Calculated properties

Calculations on Ca5(PO4)3F (P63/m) (at 300 K) with r²SCAN yield a lattice contribution to the thermal conductivity along a within one grain of size 100 nm of 1.3 W m-1 K-1 and a single-grain lattice thermal conductivity κ<sub>l</sub> (b axis, 100 nm grain) of 1.3 W m-1 K-1. With HSE, we obtain for Cs<sub>2</sub>LiPO<sub>4</sub> (Cmc2<sub>1</sub>, No. 36) a high-frequency dielectric constant ε<sub>∞</sub> of 2.59, a refractive index (RI) of 1.61, a birefringence δ of 0.018, a normal-incidence reflectivity from ε<sub>∞</sub> of 0.055 and an electronic contribution to the polarizability of 11.7 Å³ per formula unit. With r2SCAN+rVV10, we obtain for CsZnScS<sub>3</sub> (Cmcm, No. 63) a Zn NQCC (absolute value) of 10.6 MHz, a Zn NQR frequency ν<sub>NQR</sub> (highest line) of 3.18 MHz, an electric field gradient V<sub>zz</sub> at Sc of 2.07 ×10²¹ V/m², a scandium electric field gradient (EFG) asymmetry parameter of 0.27, a Sc NQCC (absolute value) of 11.0 MHz and a Sc NQR frequency ν<sub>NQR</sub> (highest line) of 2.34 MHz. Calculations on Nb<sub>3</sub>S<sub>5</sub> (P4<sub>2</sub>/n, No. 86) with r²SCAN yield an E<sub>form</sub> of -1.2 eV/atom.